Calculated properties

Q: What does HSE06+D3 give for Al2S2ClBr (Cm)?
A: The conventional cell volume is 319.1 Å³ and the number of formula units Z is 2.

Q: What does SG4 give for cubic Mg2C (Fm-3m, No. 225)?
A: The volume of the unit cell is 159.1 Å³ and the number of atoms in the cell is 12.